Computed values

Ti3Co6Ni2Pt (C2/m) / MACE-MPA-0 (machine-learned potential) / volume of the conventional unit cell: 292.6 Å³ / number of formula units Z: 2